Crystal & Space group & Method & Result \\
\hline
MgPt3O6 & Cmmm, orthorhombic & HSE06 + spin-orbit coupling & undoped Seebeck coefficient (a, 600 K) -1182 μV/K; undoped Seebeck coefficient (a, 900 K) -870 μV/K; undoped Seebeck coefficient (b, 600 K) -1164 μV/K; undoped Seebeck coefficient (b, 900 K) -842 μV/K; undoped Seebeck coefficient (c, 600 K) 839 μV/K; undoped Seebeck coefficient (c, 900 K) 571 μV/K \\
TeSe & P1, triclinic & HSE06 + spin-orbit coupling & undoped Seebeck coefficient (best conducting, 900 K) 163 μV/K; undoped Seebeck coefficient (second, 600 K) -92 μV/K; undoped Seebeck coefficient (third, 600 K) -160 μV/K \\